We ran DFT-r2SCAN on IrAuS4 (#10) and found that its theoretical energy gap is 0.62 eV.

We ran DFT-r2SCAN on a (10-11)-oriented surface of NiAs-type CrSe (#194) (top layer a half-occupied layer of Cr, then Se) and found that its half the trace of the surface stress tensor (tensile positive) is 1.1 N/m.